Calculated properties

| Crystal | Space group | Method | Remark | Result | experimental value |
|---|---|---|---|---|---|
| BN (boron nitride) | Fmm2 | r2SCAN+rVV10 and r2SCAN | - | wavenumber of the most intense Raman band 1372 cm⁻¹; percent area of the most intense Raman band 51; Raman efficiency (strongest line) 130 ×10⁻⁹ per cm per sr; total Raman scattering efficiency 250 ×10⁻⁹ per cm per sr; average electronic dielectric constant 3.85 | BN (zincblende, F-43m): electronic permittivity 4.46 (300 K) |
| 1L ZrNCl/TaC(100) interface | - | r2SCAN+rVV10 | - | unrelaxed W_sep 0.672 J/m²; equilibrium interlayer distance deq 2.905 Å; work function Φ of the contact 3.642 eV; shift of the vacuum level caused by the 2D overlayer 1.006 eV | - |
| ZnS(10-10) (P63mc) [4H polytype]/LaSeF(0001) (P63/mmc) stack | - | r2SCAN+rVV10 | - | work of separation 0.47 J/m²; shortest interatomic distance across the interface 1.99 Å; interfacial dipole 0.64 eV | - |
| Ga2GeO5 | Cmcm | DFT (r2SCAN) | - | square root of the per-axis mean-square displacement (MSD) of Ga at 0 K 0.037 Å; square root of the per-axis mean-square displacement (MSD) of Ge at 0 K 0.033 Å; square root of the per-axis mean-square displacement (MSD) of O at 0 K 0.055 Å | - |
| Sr-Pt-Al compound SrPt2Al5 | Immm | DFT (r2SCAN) | - | wavelength of the reflectance dip 550 nm; reflectance at the dip 50 % | - |
| Mn-Fe-Zn compound MnFe2Zn | P4/mmm | DFT (r2SCAN) | - | DOS at the Fermi level 0.63 per eV per atom | - |
| Sn/ZnSe(001) interface | - | r2SCAN with HSE06 band edges | this method failed a lab check: a barrier's change between two contacts on one III–V crystal; this method failed a lab check: a barrier's change between two nitrides or other such compounds on Si or Ge | φBn 0.86 eV; φBp 1.43 eV | - |
| Ba2SrBiO6 | P21/c | DFT (r2SCAN) | - | ratio of bulk modulus to shear modulus 2.51; vl 4.66 km/s; speed of sound (transverse waves) 2.38 km/s; average acoustic velocity 2.66 km/s; TD 306 K; minimum lattice thermal conductivity κ_min 0.78 W/(m K) | - |